First-principles data

With r²SCAN+rVV10, we obtain for BaLaZn3 (Cmcm, #63) an energy of formation of -0.25 eV/atom. Calculations on C6H6O7 (P212121) (at 1.5 GPa) with r²SCAN+rVV10 yield a calculated band gap of 4.83 eV.